compound & space group & system & functional & remark & result \\
\hline
Ba$_{2}$HfAs$_{3}$ & Cmcm, no. 63 & - & r²SCAN+rVV10 & - & normalized first moment of the occupied As 4p projected density of states about E$_{F}$ -2.40 eV \\
La2Pd4Al3 & Cmce & - & DFT-r2SCAN & - & formation energy from the elements -0.87 eV/atom \\
HfSn2PtS8 & P3m1 & neutral Sn-on-S antisite (site 7 of 8), 36-atom cell, from the pure elements & vdW-DF & doubtful: it includes the strain energy of another functional's geometry & formation energy E$_{f}$ 1.57 eV \\
Fm-3m ZrO2(111) on R3m Sb2TeSe2(0001) & - & - & r²SCAN+rVV10 & - & W$_{sep}$ 0.30 J/m²; shortest nearest-neighbor distance across the interface 3.27 Å \\
CsCeZnS$_{3}$ & Cmcm, no. 63 & - & r²SCAN+rVV10 & - & size of the Zn NMR quadrupolar coupling C$_{Q}$ 15.5 MHz; highest NQR transition frequency for Zn 4.66 MHz \\
PaHSeI & R3m, no. 160 & - & r²SCAN+rVV10 & - & real part of the dielectric function at 633 nm 7.8; optical dielectric constant (imaginary part, 633 nm) 0.18 \\
La$_{2}$Pt$_{3}$As & Fmmm, no. 69 & P substitutional on As, 1 in 6 & DFT-r2SCAN & - & cell parameter a 8.078 Å; b lattice parameter 8.806 Å; c-axis lattice parameter 15.30 Å; average nearest-neighbor distance at the 3-coordinate dopant site 2.343 Å; per-atom volume change ΔV/V$_{0}$ -0.473 % \\
C$_{15}$H$_{22}$N$_{2}$ & P2$_{1}$, no. 4 & - & r²SCAN+rVV10 & - & electron effective mass 8.20 m_e \\
C$_{10}$H$_{16}$N$_{6}$NiO$_{6}$ & P2$_{1}$/c, no. 14 & - & r²SCAN+rVV10 shifted to the HSE06 gap & - & E$_{onset}$ (direct absorption, α = 1/μm) 4.09 eV; calculated excess of the optical onset over the energy gap 1.05 eV; E$_{onset}$ (direct absorption, α = 10/μm) 4.41 eV; direct optical absorption coefficient α at λ = 589 nm 0.00 per μm; ideal PCE at 0.5 μm absorber thickness (direct transitions only) 0.3 % \\
PdAu$_{8}$Al$_{2}$ & C2/m, no. 12 & - & DFT-r2SCAN & - & mean net atomic charge of Pd from Bader analysis 0.03 e; mean net atomic charge of Au from Bader analysis -0.49 e; mean net atomic charge of Al from Bader analysis 1.95 e \\
In$_{2}$B$_{2}$Sb$_{3}$As & P3m1, no. 156 & - & OFR2 & doubtful: it includes the strain energy of another functional's geometry & formation energy from the elements 0.25 eV/atom \\
CaZrN$_{2}$ & R-3m, no. 166 & (10-14) face & the study of adsorption in HSE06 (starting from r²SCAN's structures) & at this coverage & H adsorption energy (HSE06) 0.02 eV \\
La$_{8}$Sb$_{4}$Te$_{3}$ & C2/m, no. 12 & - & r²SCAN+rVV10 & - & density of states at the Fermi level 0.54 per eV per atom \\
Rb3PaU2S6 & C2/m & - & r²SCAN+rVV10 & - & volume per atom 27.6 Å^3/atom \\
Rb$_{2}$AcReN$_{4}$ & Pmn2$_{1}$, no. 31 & - & DFT-r2SCAN & - & energy separation ΔE to the next valence band 0.10 eV \\
YPd$_{6}$Au$_{6}$ & Immm, no. 71 & - & DFT-r2SCAN & - & N(E$_{F}$) with SOC 0.45 per eV per atom \\
orthorhombic perovskite CaVO$_{3}$ & - & O 1s photoelectron line, reference: IrO2, in space group 136 & DFT-r2SCAN & - & binding energy E$_{B}$ (E$_{F}$ = 0) 528.93 eV; shift in binding energy -1.07 eV; initial-state shift -1.52 eV; screening contribution to the core-level shift 0.45 eV \\
Li$_{4}$CuBr$_{5}$ & R3m, no. 160 & - & DFT-PBEsol & - & lowest optical phonon frequency at Γ (imaginary shown as negative) 20.37 cm⁻¹; ⟨ε$_{∞}$⟩ 3.337; direction-averaged n(0) 1.827; birefringence Δn (n$_{e}$ − n$_{o}$) -0.073 \\
Zr$_{3}$NbC$_{2}$N$_{2}$ & P-6m2, no. 187 & - & DFT-PBEsol & without LO-TO splitting & ω$_{max}$(Γ) 685 cm⁻¹ \\
C$_{19}$H$_{16}$BrP & P2$_{1}$, no. 4 & - & r²SCAN+rVV10 & - & C 2p orbital occupancy per atom 3.1; H 1s orbital occupancy per atom 0.7; occupied H 1s band centre relative to the VBM -5.99 eV; P 3p orbital occupancy per atom 3.1; occupied P 3p band centre relative to the VBM -3.36 eV; Br 4p orbital occupancy per atom 5.0 \\
Ge$_{16}$S$_{84}$ glass & - & - & r²SCAN+rVV10 & a learned potential made the glass & phonon heat capacity C$_{v}$(500 K) in the harmonic approximation 0.614 kJ/(kg K); phonon heat capacity C$_{v}$(600 K) in the harmonic approximation 0.624 kJ/(kg K) \\
Mg$_{4}$Au$_{3}$In & R-3m, no. 166 & - & r²SCAN+rVV10 & - & calculated E$_{gap}$ 0.00 eV \\
SrZnSn$_{2}$ & P2$_{1}$/m, no. 11 & (010) face, 6.8 Å film & BEEF-vdW & - & work function Φ 4.11 eV \\
α-selenium(IV) oxide & - & (100) face & r²SCAN+rVV10 & - & specific surface energy 0.45 J/m² \\